Calculated properties

Compound	Symmetry	Case	Method	Remark	Result
La4As2O4S5	P1, No. 1	mobile holes (h⁺)	HSE06 with spin–orbit coupling	-	absolute Seebeck coefficient S(T = 300 K) at doping level N = 1e+18 cm⁻³ 664 uV/K; absolute Seebeck coefficient S(T = 300 K) at doping level N = 1e+19 cm⁻³ 466 uV/K; absolute Seebeck coefficient S(T = 300 K) at doping level N = 1e+20 cm⁻³ 267 uV/K; absolute Seebeck coefficient S(T = 300 K) at doping level N = 1e+21 cm⁻³ 70 uV/K
alpha-GaF3	-	free carriers (electrons)	HSE06 with spin–orbit coupling	-	absolute Seebeck coefficient S(T = 300 K) at doping level N = 1e+18 cm⁻³ -405 uV/K; absolute Seebeck coefficient S(T = 300 K) at doping level N = 1e+19 cm⁻³ -214 uV/K; absolute Seebeck coefficient S(T = 300 K) at doping level N = 1e+20 cm⁻³ -69 uV/K
Ag3NbSe2S2	Cmm2, No. 35	mobile holes (h⁺)	HSE06 with spin–orbit coupling	-	absolute Seebeck coefficient S(T = 300 K) at doping level N = 1e+18 cm⁻³ 477 uV/K; absolute Seebeck coefficient S(T = 300 K) at doping level N = 1e+19 cm⁻³ 287 uV/K; absolute Seebeck coefficient S(T = 300 K) at doping level N = 1e+20 cm⁻³ 148 uV/K; absolute Seebeck coefficient S(T = 300 K) at doping level N = 1e+21 cm⁻³ 70 uV/K
BiInTa2O8	P-1, No. 2	free carriers (electrons)	r²SCAN with spin–orbit coupling	-	absolute Seebeck coefficient S(T = 300 K) at doping level N = 1e+18 cm⁻³ -683 uV/K; absolute Seebeck coefficient S(T = 300 K) at doping level N = 1e+19 cm⁻³ -486 uV/K; absolute Seebeck coefficient S(T = 300 K) at doping level N = 1e+20 cm⁻³ -291 uV/K; absolute Seebeck coefficient S(T = 300 K) at doping level N = 1e+21 cm⁻³ -107 uV/K
KGaH4	Pnma, No. 62	free carriers (electrons)	r²SCAN with spin–orbit coupling	-	absolute Seebeck coefficient S(T = 300 K) at doping level N = 1e+18 cm⁻³ -640 uV/K; absolute Seebeck coefficient S(T = 300 K) at doping level N = 1e+19 cm⁻³ -443 uV/K; absolute Seebeck coefficient S(T = 300 K) at doping level N = 1e+20 cm⁻³ -253 uV/K; absolute Seebeck coefficient S(T = 300 K) at doping level N = 1e+21 cm⁻³ -91 uV/K
Ag2TiF6	P42/mnm, No. 136	free carriers (electrons)	r²SCAN with spin–orbit coupling	The electrons are so heavy that they may hop rather than move in bands, which the calculation assumes	absolute Seebeck coefficient S(T = 300 K) at doping level N = 1e+18 cm⁻³ -692 uV/K; absolute Seebeck coefficient S(T = 300 K) at doping level N = 1e+19 cm⁻³ -494 uV/K; absolute Seebeck coefficient S(T = 300 K) at doping level N = 1e+20 cm⁻³ -299 uV/K; absolute Seebeck coefficient S(T = 300 K) at doping level N = 1e+21 cm⁻³ -126 uV/K
In2ThBr6	C2/c	holes	r²SCAN with spin–orbit coupling	-	absolute Seebeck coefficient S(T = 300 K) at doping level N = 1e+18 cm⁻³ 693 uV/K; absolute Seebeck coefficient S(T = 300 K) at doping level N = 1e+19 cm⁻³ 495 uV/K; absolute Seebeck coefficient S(T = 300 K) at doping level N = 1e+20 cm⁻³ 297 uV/K; absolute Seebeck coefficient S(T = 300 K) at doping level N = 1e+21 cm⁻³ 94 uV/K
KAgF4	I4/mcm, No. 140	free carriers (electrons)	HSE06 with spin–orbit coupling	The electrons are so heavy that they may hop rather than move in bands, which the calculation assumes	absolute Seebeck coefficient S(T = 300 K) at doping level N = 1e+18 cm⁻³ -748 uV/K; absolute Seebeck coefficient S(T = 300 K) at doping level N = 1e+19 cm⁻³ -550 uV/K; absolute Seebeck coefficient S(T = 300 K) at doping level N = 1e+20 cm⁻³ -352 uV/K; absolute Seebeck coefficient S(T = 300 K) at doping level N = 1e+21 cm⁻³ -162 uV/K
CaRhIn4	Pmma, No. 51	free carriers (electrons)	HSE06 with spin–orbit coupling	-	absolute Seebeck coefficient S(T = 300 K) at doping level N = 1e+18 cm⁻³ 1 uV/K; absolute Seebeck coefficient S(T = 300 K) at doping level N = 1e+19 cm⁻³ 1 uV/K; absolute Seebeck coefficient S(T = 300 K) at doping level N = 1e+20 cm⁻³ 1 uV/K; absolute Seebeck coefficient S(T = 300 K) at doping level N = 1e+21 cm⁻³ 2 uV/K
Sn2Sb2Te4S	P-3m1, No. 164	mobile holes (h⁺)	HSE06 with spin–orbit coupling	-	absolute Seebeck coefficient S(T = 300 K) at doping level N = 1e+18 cm⁻³ 191 uV/K; absolute Seebeck coefficient S(T = 300 K) at doping level N = 1e+19 cm⁻³ 106 uV/K; absolute Seebeck coefficient S(T = 300 K) at doping level N = 1e+20 cm⁻³ 99 uV/K
ErZnAsO	P4/nmm, No. 129	mobile holes (h⁺)	r²SCAN with spin–orbit coupling	-	absolute Seebeck coefficient S(T = 300 K) at doping level N = 1e+18 cm⁻³ 517 uV/K; absolute Seebeck coefficient S(T = 300 K) at doping level N = 1e+19 cm⁻³ 333 uV/K; absolute Seebeck coefficient S(T = 300 K) at doping level N = 1e+20 cm⁻³ 189 uV/K; absolute Seebeck coefficient S(T = 300 K) at doping level N = 1e+21 cm⁻³ 60 uV/K
Aurivillius-phase BaBi2Nb2O9	-	mobile holes (h⁺)	r²SCAN with spin–orbit coupling	-	absolute Seebeck coefficient S(T = 300 K) at doping level N = 1e+18 cm⁻³ 641 uV/K; absolute Seebeck coefficient S(T = 300 K) at doping level N = 1e+19 cm⁻³ 443 uV/K; absolute Seebeck coefficient S(T = 300 K) at doping level N = 1e+20 cm⁻³ 254 uV/K; absolute Seebeck coefficient S(T = 300 K) at doping level N = 1e+21 cm⁻³ 86 uV/K